orthorhombic Br (Pbcm)
functional: DFT (LDA)
unit cell volume (8 atoms): 232.4 Å³

Ag4SbTe (R3m)
functional: r2SCAN+rVV10
unit cell volume (hexagonal axes, 18 atoms): 412.4 Å³
volume per atom: 22.91 Å³

Mn2Co4GaPb (R-3m)
functional: DFT-PBEsol
volume of the unit cell (hexagonal axes, 24 atoms): 297.0 Å³

monoclinic SnPd<sub>2</sub>BaSb (P2<sub>1</sub>/m)
functional: DFT-r2SCAN
unit cell volume (Z = 2): 243.8 Å³

orthorhombic AuVTi<sub>2</sub> (Ama2)
functional: PET-OMAD-S (machine-learned potential)
conventional cell volume (Z = 4): 243.7 Å³

trigonal ZnMg<sub>5</sub>STe<sub>5</sub> (P3m1)
functional: DFT (LDA)
volume of the conventional unit cell: 361.8 Å³
number of formula units Z: 1

monoclinic Al<sub>5</sub>Co<sub>2</sub>Ta (P2/m)
functional: DFT-r2SCAN
volume of the conventional unit cell: 111.8 Å³
number of formula units Z: 1

orthorhombic VInO<sub>4</sub>
functional: DFT-r2SCAN
unit cell volume (24 atoms): 325.4 Å³

Hf4CuZn3 (P4/mmm)
functional: PET-OMAD-S (machine-learned potential)
unit cell volume (Z = 1): 137.0 Å³

orthorhombic Nb<sub>3</sub>Zr (Cmmm)
functional: PET-OMAD-S (machine-learned potential)
volume of the conventional unit cell: 147.8 Å³
number of formula units Z: 2

PtPdTe4 (P21/c)
functional: rVV10
unit-cell volume: 310.0 Å³
number of atoms in the cell: 12
volume per atom: 25.83 Å³

Mg3Ag7Ga2 (I4/mmm)
functional: DFT-r2SCAN
unit cell volume: 414.7 Å³
number of atoms in the cell: 24

tetragonal Ni<sub>3</sub>Pd<sub>2</sub>PtCr<sub>4</sub> (P4mm)
functional: DFT-PBEsol
remark: not the ground state
cell volume (Z = 1): 120.5 Å³

cubic TiCu<sub>3</sub>LiSe<sub>4</sub> (P-43m)
functional: r2SCAN+rVV10
unit cell volume (9 atoms): 182.5 Å³
volume per atom: 20.28 Å³

tetragonal Ir<sub>2</sub>MoMg (P4/mmm)
functional: DFT (LDA)
unit cell volume (Z = 1): 57.84 Å³
volume per atom: 14.46 Å³

trigonal Sc<sub>9</sub>Ni<sub>2</sub>Te<sub>8</sub> (P-3m1)
functional: DFT-r2SCAN
unit cell volume: 453.7 Å³
number of formula units Z: 1

NbSi4C2Ge3 (Imm2)
functional: DFT-PBEsol
cell volume (Z = 2): 325.9 Å³
volume per atom: 16.30 Å³

orthorhombic Sn<sub>3</sub>HfO<sub>8</sub> (Immm)
functional: DFT-r2SCAN
conventional cell volume: 293.6 Å³
number of atoms in the cell: 24

hexagonal VBiSe<sub>4</sub> (P-6m2)
functional: PBE+D3(BJ)
conventional cell volume: 138.3 Å³
number of atoms in the cell: 6

L10 PtPd (P4/mmm)
functional: PET-MAD-S 1.6 (machine-learned potential)
volume of the conventional unit cell (Z = 1): 30.27 Å³

rhombohedral CsKH<sub>6</sub>HfO<sub>6</sub> (R3)
functional: SCAN
unit cell volume (hexagonal axes, Z = 3): 526.2 Å³

C54 TiGe<sub>2</sub>
functional: DFT-r2SCAN
volume of the unit cell (24 atoms): 379.7 Å³

trigonal AuMgNaF<sub>6</sub> (P312)
functional: DFT (LDA)
cell volume (Z = 1): 111.2 Å³

trigonal GaSc<sub>2</sub>N<sub>3</sub> (P-3m1)
functional: DFT-PBE
volume of the unit cell (12 atoms): 131.5 Å³
volume per atom: 10.96 Å³